Calculated properties

Compound; Space group; Theory; Net magnetic moment [μB per formula unit]
Ba2Rh3Sn; R-3m; r2SCAN+rVV10; 0.00
GeMnZr; Pnma; GGA-PBE; 0.00